{"formula": "TiGe2O6", "sg": "P42/mnm, no. 136", "case": "temperature: 300, grain: 20, mass of: Ti, mass: 54.9", "xc": "Boltzmann equation in r²SCAN, with Ti's mass set to 54.9", "average lattice thermal conductivity at 300 K (BTE, r2SCAN) with the atomic mass of one element changed [W m⁻¹ K⁻¹]": 17.47, "largest principal value of the r2SCAN BTE lattice thermal conductivity tensor at 300 K with the mass of one element artificially altered [W m⁻¹ K⁻¹]": 20.51, "lattice thermal conductivity along the least conductive direction at 300 K (BTE, r2SCAN, one element's atomic mass modified) [W m⁻¹ K⁻¹]": 15.95, "ratio of maximum to minimum directional lattice thermal conductivity at 300 K from the Boltzmann transport equation with r2SCAN and an altered atomic mass for one element": 1.29, "isotopically pure average lattice thermal conductivity at 300 K (r2SCAN, BTE, one element's mass changed) [W m⁻¹ K⁻¹]": 17.87, "average phonon linewidth-to-frequency ratio at 300 K from the r2SCAN Boltzmann transport equation with the mass of one element modified [%]": 1.67}
{"formula": "MgZn2Se3", "sg": "Imm2", "case": "temperature: 300, mass of: Zn, mass: 112.4", "xc": "Boltzmann equation in r²SCAN+rVV10, with Zn's mass set to 112.4", "average lattice thermal conductivity at 300 K (BTE, r2SCAN) with the atomic mass of one element changed [W m⁻¹ K⁻¹]": 9.11, "largest principal value of the r2SCAN BTE lattice thermal conductivity tensor at 300 K with the mass of one element artificially altered [W m⁻¹ K⁻¹]": 10.30, "lattice thermal conductivity along the least conductive direction at 300 K (BTE, r2SCAN, one element's atomic mass modified) [W m⁻¹ K⁻¹]": 8.43, "ratio of maximum to minimum directional lattice thermal conductivity at 300 K from the Boltzmann transport equation with r2SCAN and an altered atomic mass for one element": 1.22, "isotopically pure average lattice thermal conductivity at 300 K (r2SCAN, BTE, one element's mass changed) [W m⁻¹ K⁻¹]": 9.47, "average phonon linewidth-to-frequency ratio at 300 K from the r2SCAN Boltzmann transport equation with the mass of one element modified [%]": 1.15}
{"formula": "CaNb2O4", "sg": "Pbcm, no. 57", "case": "temperature: 300, mass of: Ca, mass: 137.3", "xc": "Boltzmann equation in r²SCAN, with Ca's mass set to 137.3", "average lattice thermal conductivity at 300 K (BTE, r2SCAN) with the atomic mass of one element changed [W m⁻¹ K⁻¹]": 22.35, "largest principal value of the r2SCAN BTE lattice thermal conductivity tensor at 300 K with the mass of one element artificially altered [W m⁻¹ K⁻¹]": 30.25, "lattice thermal conductivity along the least conductive direction at 300 K (BTE, r2SCAN, one element's atomic mass modified) [W m⁻¹ K⁻¹]": 8.03, "ratio of maximum to minimum directional lattice thermal conductivity at 300 K from the Boltzmann transport equation with r2SCAN and an altered atomic mass for one element": 3.77, "isotopically pure average lattice thermal conductivity at 300 K (r2SCAN, BTE, one element's mass changed) [W m⁻¹ K⁻¹]": 22.92, "average phonon linewidth-to-frequency ratio at 300 K from the r2SCAN Boltzmann transport equation with the mass of one element modified [%]": 0.53}